First-principles data

| formula | symmetry | method | result |
|---|---|---|---|
| Pt₄Ga₃Ge | Pm, #6 | r²SCAN | shear modulus 46.7 GPa; Young's modulus 125 GPa; Poisson ratio 0.33; density 13.5 g/cm³; hydrostatic bulk modulus 106 GPa; universal anisotropy index 2.3 |
| Yb₂Ga | Pnma, #62 | r²SCAN | mean Bader charge (Yb) 1.07 e; mean Bader charge (Ga) -2.14 e |
| ZnSnN₂ | Pmc2₁, #26 | r²SCAN+rVV10 | calculated least direct gap 0.46 eV |
| Ta₃Mo₂Au | P4/mmm, #123 | r²SCAN | mean interband ε2 from 800 to 2500 nm 34 |